Computed values

copper divanadate (Cu2V2O7) in C2/c / DFT (r2SCAN) / theoretical minimum vertical gap between the valence and conduction bands: 1.07 eV